With r2SCANh, we obtain for MoO<sub>6</sub>TiZn (No. 113) a total magnetic moment of 0.00 μB per formula unit.
Calculations on WTi2O6 (C2) with hybrid DFT (HSE06) (remark: another spin order may be lower) yield a total magnetic moment of 2.00 μB per formula unit.
Calculations on Al<sub>3</sub>Cr<sub>4</sub>LuMg<sub>4</sub>S<sub>16</sub> (No. 10) with DFT (r2SCAN) yield a total magnetic moment of 0.00 μB per formula unit.
Calculations on cubic I<sub>3</sub>PbRb with r2SCAN+rVV10 yield a total magnetic moment of 0.00 μB per formula unit.
With DFT (r2SCAN), we obtain for BCl<sub>4</sub>Tl (No. 121) a total magnetic moment of 0.00 μB per formula unit.
Calculations on Gd5Pt3 (P63/mcm) with DFT (r2SCAN) yield a total magnetic moment of 38.01 μB per formula unit.
Calculations on CoSiTa<sub>4</sub> (No. 97) with DFT (r2SCAN) yield a total magnetic moment of 0.00 μB per formula unit.
Calculations on CoNi2Cu (R-3m) with DFT (r2SCAN) yield a total magnetic moment of 3.21 μB per formula unit.
With r2SCANh, we obtain for Mg<sub>2</sub>O<sub>4</sub>Zr (No. 91) a total magnetic moment of 0.00 μB per formula unit.
Calculations on Ga2TeF4 (Pc) with r2SCAN+rVV10 yield a total magnetic moment of 0.00 μB per formula unit.
Calculations on CrAlH6 (R-3, #148) with DFT (LDA) (remark: another spin order may be lower) yield a total magnetic moment of 3.00 μB per formula unit.
With r2SCAN+rVV10, we obtain for Bi2ZnTe2S2 (R-3m) a total magnetic moment of 0.00 μB per formula unit.
Calculations on Cu<sub>2</sub>I<sub>6</sub>NiO<sub>18</sub> (No. 2) with DFT (r2SCAN) (remark: another spin order may be lower) yield a total magnetic moment of 1.97 μB per formula unit.
Calculations on Cl<sub>2</sub>IRbSn (No. 62) with r2SCAN+rVV10 yield a total magnetic moment of 0.00 μB per formula unit.
Calculations on C<sub>3</sub>Nb<sub>2</sub>Y (No. 12) with DFT (r2SCAN) yield a total magnetic moment of 0.00 μB per formula unit.
Calculations on UHf4C5 (R-3m) with DFT (r2SCAN) yield a total magnetic moment of 0.00 μB per formula unit.